First-principles data

## Ir1 Li2 Se5 Te1 (No. 11)
r2SCAN results
cell volume V: 880.9 Å³
number of atoms in the cell: 36